Task: estimate the PBEsol on HSE06 bands result for electrons in wurtzite zinc(II) selenide.
Answer: 300 K effective mass for conductivity in the a direction 0.15 m0 and inertial (conductivity) effective mass parallel to c at room temperature 0.13 m0